Simulation summary

formula & symmetry & functional & unit cell volume [Å³] & number of atoms in the cell & volume per atom [Å³] \\
\hline
orthorhombic Ag$_2$GeS$_3$ & Cmc2$_1$ & DFT-HSE06 & 544.8 & 24 & 22.70 \\